First-principles data

With HSEsol, we obtain for cinnabar-type HgSe a unit cell volume (Z = 3) of 154.8 Å³.

With PET-MAD-S 1.6 (machine-learned potential), we obtain for ZnCuAgGeS4 (space group I-4) a unit cell volume of 319.8 Å³ and a number of atoms in the cell of 16.

With HSE06, we obtain for Sn2Cd2P3Sb (space group C2) a unit-cell volume of 441.3 Å³ and a number of formula units Z of 2.

Calculations on Sn4Si9C (space group Cm) with AM05 yield a unit cell volume of 600.1 Å³ and a number of atoms in the cell of 28.

Calculations on Cu2ScMg (space group Fm-3m) with revTPSS yield a unit-cell volume (16 atoms) of 253.7 Å³ and a volume per atom of 15.86 Å³.

Calculations on Sn2GdKO6 (space group P4/mmm) with PBEsol yield a cell volume V of 131.2 Å³ and a number of atoms in the cell of 10.

Calculations on Ni2LaP2 (space group I4/mmm) with LDA yield a unit cell volume of 146.7 Å³ and a number of atoms in the cell of 10.

Calculations on Tl2SiF6 (space group Fm-3m) with SCAN yield a conventional cell volume (36 atoms) of 606.2 Å³.

Calculations on Lu3C (space group Immm) with LDA yield a conventional cell volume (Z = 2) of 169.3 Å³.

Calculations on InSc2Y2N5 (space group C2/m) with MACE-MPA-0 (machine-learned potential) yield a conventional cell volume (20 atoms) of 262.5 Å³ and a volume per atom of 13.13 Å³.

Calculations on bct Sn (space group I4/mmm) with PBE+D3(BJ) yield a cell volume (2 atoms) of 54.62 Å³.

Calculations on CaHfPb2O6 (space group F-43m) with MACE-MPA-0 (machine-learned potential) yield a volume of the unit cell of 588.3 Å³ and a number of atoms in the cell of 40.

With PBEsol, we obtain for Ba4Mg4Cu3Ag (space group I4mm) a unit cell volume of 688.5 Å³, a number of formula units Z of 2 and a volume per atom of 28.69 Å³.

With PBEsol, we obtain for Al4Au4Na (space group I422) a volume of the conventional unit cell (18 atoms) of 365.4 Å³.

With BLYP, we obtain for tetragonal KO2 (space group I4/mmm) a cell volume V of 110.0 Å³ and a number of atoms in the cell of 6.

Calculations on SrGe2 (space group P6/mmm) with LDA yield a cell volume V (Z = 1) of 72.03 Å³.

With MACE-MPA-0 (machine-learned potential), we obtain for Fe3Co2 (space group C2/m) a unit cell volume (Z = 2) of 116.9 Å³.

Calculations on SnZrCu (space group P63mc) with PBEsol yield a unit cell volume of 109.6 Å³ and a number of formula units Z of 2.

Calculations on Lu5Ge3 (space group P63/mcm) with r²SCAN0 yield a unit cell volume (Z = 2) of 367.8 Å³.

Calculations on Ba2NH (space group R-3m) with PBEsol yield a unit cell volume (hexagonal axes, Z = 3) of 278.7 Å³.

Calculations on MnCN2 (space group P-6m2) with PET-OMat-S (machine-learned potential) yield a unit cell volume (8 atoms) of 93.40 Å³.

Calculations on GaIn2AlO6 (space group R3) with r2SCAN yield a unit cell volume (hexagonal axes) of 324.9 Å³ and a number of atoms in the cell of 30.

With r2SCAN, we obtain for Au3Pt2 (space group R-3m) a unit cell volume (hexagonal axes) of 248.2 Å³, a number of atoms in the cell of 15 and a volume per atom of 16.55 Å³.

With EAM (force field), we obtain for TiMo2 (space group Cmmm) a volume of the conventional unit cell (Z = 4) of 193.3 Å³.

Calculations on Ag3LiCs2Cl4I2 (space group P1) with r2SCAN yield a volume of the conventional unit cell of 397.1 Å³ and a number of atoms in the cell of 12.

With r2SCAN, we obtain for Ga6MnSc2 (space group Fm-3m) a unit cell volume of 615.2 Å³ and a number of formula units Z of 4.

With PBEsol, we obtain for MnHg2CdS4 (space group Cm) (remark: not the ground state) a cell volume of 382.3 Å³ and a number of formula units Z of 2.

With rigid-ion Morse (force field), we obtain for SnSi2O6 (space group C2) a cell volume V (18 atoms) of 266.8 Å³ and a volume per atom of 14.82 Å³.

With r2SCAN, we obtain for AuPd (space group P-6m2) a unit cell volume of 32.96 Å³ and a number of atoms in the cell of 2.

With PBE+D4, we obtain for SbGaSe2Te (space group R3m) a conventional cell volume (hexagonal axes, 15 atoms) of 376.8 Å³ and a volume per atom of 25.12 Å³.

With HSE06, we obtain for Sr3RuO5 (space group P4/mbm) a cell volume V (18 atoms) of 261.9 Å³.

Calculations on Cr3O8 (space group Pnnm) with r²SCAN+U yield a unit cell volume (22 atoms) of 305.8 Å³.